P213 OsSi(100) on Fddd RuAl2(111) / r2SCAN+rVV10 / work of separation 3.43 J/m² / shortest distance across 2.39 Å / interface dipole 0.48 eV
I4/mmm Pt2Si(100) on Pm-3m RbCaF3(100) / r2SCAN+rVV10 (remark: this method failed a lab check: work of separation) / work of separation 0.50 J/m²
Fm-3m Rb2O(111) on F-43m AlAs(111)A / r2SCAN+rVV10 / work of separation 0.350 J/m² / shortest distance across 3.46 Å / interface dipole -1.88 eV
cubic VH2 (110) on cubic BAs (110) / r2SCAN+rVV10 (remark: this method failed a lab check: work of separation) / work of separation 1.78 J/m²